Q: What does r²SCAN with HSE06 band edges give for the point defect Va_O in tetragonal KNaLaNbO₅ (P4/nmm, no. 129) (8j site at (0.02, 0.02, 0.68)) (remark: further charges may be stable)?
A: The 300 K emission peak width (FWHM) for capture of a VBM hole by the +1 charge state is 0.74 eV.

Task: estimate the r²SCAN with HSE06 band edges result for the point defect Cl_O in dolomite (CaMg(CO₃)₂).
Answer: 300 K emission peak width (FWHM) for capture of a VBM hole by the 0 charge state 1.08 eV

Q: What does r²SCAN with HSE06 band edges give for Mg on Cu's site in Cu6TaNbSe8 (F-43m) (remark: further charges may be stable)?
A: The 300 K emission peak width (FWHM) for capture of a VBM hole by the 0 charge state is 0.19 eV.

Task: estimate the r²SCAN+rVV10 with HSE06 band edges result for the point defect Va_Se in monoclinic K₂ThSeS₂ (C2/m, no. 12) (remark: further charges may be stable).
Answer: 300 K emission peak width (FWHM) for capture of a VBM hole by the +1 charge state 0.47 eV

Q: What does r²SCAN with HSE06 band edges give for the point defect Sb_Ge in orthorhombic BaGeOF₄ (Pbcm, no. 57)?
A: The 300 K emission peak width (FWHM) for capture of a VBM hole by the -1 charge state is 0.82 eV.

Task: estimate the r²SCAN with HSE06 band edges result for the point defect Al_Hf in tetragonal Ba₂HfTiO₆ (P4mm, no. 99).
Answer: emission linewidth at 300 K for electron capture by the 0 charge state 0.66 eV

Q: What does r²SCAN with HSE06 band edges give for Li on Sr's site in Sr2ScSbO6 (P21/c)?
A: The emission linewidth at 300 K for electron capture by the 0 charge state is 0.66 eV.

Task: estimate the r²SCAN with HSE06 band edges result for the point defect K_Ba in podlesnoite (BaCa₂(CO₃)₂F₂) (remark: further charges may be stable).
Answer: emission linewidth at 300 K for electron capture by the 0 charge state 0.78 eV